Simulation summary

Q: What does PBE+D2 give for AsClV (space group P3m1)?
A: The total spin moment is 0.22 μB per formula unit.

Q: What does HSE06+D3(BJ) give for Se3SnTeV (space group Pm) (remark: another spin order may be lower)?
A: The net magnetic moment is 1.47 μB/formula unit.

Q: What does HSE06+D3 give for arsenic sulfoiodide (space group P2_1/c)?
A: The total magnetic moment is 0.00 μB/formula unit.

Task: estimate the HSE06 result for Al2As3Li3O12 (space group Ia-3d).
Answer: net magnetic moment 0.00 μB/formula unit

Task: estimate the r²SCAN+U result for HfW2O5 (hafnium tungsten oxide) (space group Cmcm).
Answer: total magnetic moment 0.00 μB/formula unit

Q: What does r2SCAN give for Rh4PdB2 (rhodium palladium boride) (space group Ima2)?
A: The total spin moment is 0.49 μB/formula unit.

Q: What does PBEsol give for MnFeO3 (space group R3c) (remark: not the ground state)?
A: The magnetic moment is 7.01 μB/formula unit.

Task: estimate the r2SCAN result for Rb2LiAgCl4 (rubidium lithium silver chloride) (space group I-42d).
Answer: net magnetic moment 0.00 μB/formula unit

Task: estimate the PBE result for Li2CaSn (space group P63/mmc).
Answer: magnetic moment per formula unit 0.00 μB

Task: estimate the r²SCAN+rVV10 result for SrPdF4 (strontium palladium fluoride) (space group I4/mcm).
Answer: net magnetic moment per formula unit 0.00 μB

Q: What does r²SCAN+U give for AsLiNiO4 (space group P2/c)?
A: The total magnetic moment is 0.00 μB/formula unit.

Q: What does r2SCAN give for the Ti-Au-In compound Ti3Au2In3 (space group P-62m)?
A: The net magnetic moment per formula unit is 0.7 μB.

Task: estimate the r2SCAN result for the Ra-Ag-Au compound RaAg2Au4 (space group Pnma).
Answer: net magnetic moment per formula unit 0.00 μB

Task: estimate the HSEsol result for ZrCu2P2 (zirconium copper phosphide) (space group P-3m1).
Answer: magnetic moment 0.00 μB per formula unit

Q: What does r2SCAN give for cobalt triantimonide skutterudite?
A: The total spin moment is 0.00 μB per formula unit.

Task: estimate the r2SCAN result for potassium oxide (space group P-62m).
Answer: total magnetic moment 0.00 μB/formula unit